triclinic C13H22O5 (P-1, no. 2) / r2SCAN+rVV10 shifted to the HSE06 gap / zero-frequency electronic refractive index: 1.59 / ion-clamped dielectric constant: 2.52 / refractive index n (λ = 589 nm): 1.60 / Δn(λ → ∞): 0.041 / birefringence at a wavelength of 589 nm: 0.043 / Abbe number: 72
monoclinic NaCuInBr6 (C2, no. 5) / r2SCAN+rVV10 shifted to the HSE06 gap / zero-frequency electronic refractive index: 2.00 / ion-clamped dielectric constant: 4.00 / refractive index n (λ = 589 nm): 2.07 / Δn(λ → ∞): 0.121 / birefringence at a wavelength of 589 nm: 0.310 / direct absorption onset at α = 1 μm⁻¹: 1.98 eV
trigonal Y3SBr7 (P3m1, no. 156) / r2SCAN+rVV10 shifted to the HSE06 gap / zero-frequency electronic refractive index: 1.93 / ion-clamped dielectric constant: 3.73 / refractive index n (λ = 589 nm): 1.99 / Δn(λ → ∞): 0.064 / birefringence at a wavelength of 589 nm: 0.074 / Abbe number: 24
monoclinic copper(II) hexafluorozirconate (C2/m, no. 12) / r2SCAN shifted to the HSE06 gap / zero-frequency electronic refractive index: 1.43 / ion-clamped dielectric constant: 2.03 / refractive index n (λ = 589 nm): 1.43 / Δn(λ → ∞): 0.014 / birefringence at a wavelength of 589 nm: 0.016 / Abbe number: 80
Cs2LiScAt6 (Fm-3m) / r2SCAN shifted to the HSE06 gap+SOC / zero-frequency electronic refractive index: 2.21 / ion-clamped dielectric constant: 4.86 / refractive index n (λ = 589 nm): 2.48 / direct absorption onset at α = 1 μm⁻¹: 2.36 eV / calculated absorption edge offset above Eg: 0.03 eV / direct absorption onset at α = 10 μm⁻¹: 2.57 eV
orthorhombic LiU3O8 (Amm2, no. 38) / r2SCAN+U shifted to the HSE06 gap / zero-frequency electronic refractive index: 2.15 / ion-clamped dielectric constant: 4.62 / refractive index n (λ = 589 nm): 2.22 / Δn(λ → ∞): 0.011 / birefringence at a wavelength of 589 nm: 0.009 / Abbe number: 22
monoclinic NbP4O12 (C2/c, no. 15) / r2SCAN shifted to the HSE06 gap / zero-frequency electronic refractive index: 1.67 / ion-clamped dielectric constant: 2.78 / refractive index n (λ = 589 nm): 1.69 / Δn(λ → ∞): 0.084 / birefringence at a wavelength of 589 nm: 0.092 / direct absorption onset at α = 1 μm⁻¹: 2.89 eV
orthorhombic BaLaCuSe2S (Cmcm, no. 63) / r2SCAN+rVV10 shifted to the HSE06 gap / zero-frequency electronic refractive index: 2.51 / ion-clamped dielectric constant: 6.28 / refractive index n (λ = 589 nm): 2.69 / Δn(λ → ∞): 0.067 / birefringence at a wavelength of 589 nm: 0.068 / direct absorption onset at α = 1 μm⁻¹: 2.59 eV
monoclinic KPbAcO3 (P21/m, no. 11) / r2SCAN+rVV10 shifted to the HSE06 gap / zero-frequency electronic refractive index: 2.06 / ion-clamped dielectric constant: 4.24 / refractive index n (λ = 589 nm): 2.13 / Δn(λ → ∞): 0.101 / birefringence at a wavelength of 589 nm: 0.113 / Abbe number: 19
monoclinic Sr2PdIrO6 (C2/m, no. 12) / r2SCAN shifted to the HSE06 gap / zero-frequency electronic refractive index: 2.76 / ion-clamped dielectric constant: 7.61 / refractive index n (λ = 589 nm): 3.38 / Δn(λ → ∞): 0.423 / birefringence at a wavelength of 589 nm: 1.656 / direct absorption onset at α = 1 μm⁻¹: 1.79 eV
monoclinic MnAl2I6Br2 (C2/m, no. 12) / r2SCAN+U+rVV10 shifted to the HSE06 gap / zero-frequency electronic refractive index: 1.94 / ion-clamped dielectric constant: 3.77 / refractive index n (λ = 589 nm): 2.00 / Δn(λ → ∞): 0.066 / birefringence at a wavelength of 589 nm: 0.076 / Abbe number: 23
orthorhombic GdTeBr (Pmmn, no. 59) / r2SCAN+rVV10 shifted to the HSE06 gap / zero-frequency electronic refractive index: 2.43 / ion-clamped dielectric constant: 5.89 / refractive index n (λ = 589 nm): 2.71 / Δn(λ → ∞): 0.328 / birefringence at a wavelength of 589 nm: 0.554 / direct absorption onset at α = 1 μm⁻¹: 2.44 eV
cubic SrCd3Ti4O12 (Im-3, no. 204) / r2SCAN shifted to the HSE06 gap / zero-frequency electronic refractive index: 2.35 / ion-clamped dielectric constant: 5.50 / refractive index n (λ = 589 nm): 2.46 / Abbe number: 16 / direct absorption onset at α = 1 μm⁻¹: 3.70 eV / calculated absorption edge offset above Eg: 0.10 eV
monoclinic C32H22CuF2N6S4 (C2/m, no. 12) / r2SCAN+rVV10 shifted to the HSE06 gap / zero-frequency electronic refractive index: 1.86 / ion-clamped dielectric constant: 3.47 / refractive index n (λ = 589 nm): 1.97 / Δn(λ → ∞): 0.363 / birefringence at a wavelength of 589 nm: 0.497 / direct absorption onset at α = 1 μm⁻¹: 2.60 eV
triclinic FeB2O4 (P-1, no. 2) / r2SCAN+U shifted to the HSE06 gap / zero-frequency electronic refractive index: 1.80 / ion-clamped dielectric constant: 3.25 / refractive index n (λ = 589 nm): 1.82 / Δn(λ → ∞): 0.013 / birefringence at a wavelength of 589 nm: 0.014 / Abbe number: 53
cubic NaLi3Pa4O12 (Im-3, no. 204) / r2SCAN shifted to the HSE06 gap / zero-frequency electronic refractive index: 1.97 / ion-clamped dielectric constant: 3.89 / refractive index n (λ = 589 nm): 2.01 / Abbe number: 36 / direct absorption onset at α = 1 μm⁻¹: 5.37 eV / calculated absorption edge offset above Eg: 0.34 eV